1. HNaNb₂O₆ (space group R3, No. 146): LDA unit-cell volume (hexagonal axes) 341.2 Å³, number of formula units Z 3, volume per atom 11.37 Å³